First-principles data

r2SCAN meta-GGA run on IrRh₂W (Ama2) finished: ε2 at 3 eV excluding the intraband (Drude) term = 43, ε2 at 5 eV excluding the intraband (Drude) term = 11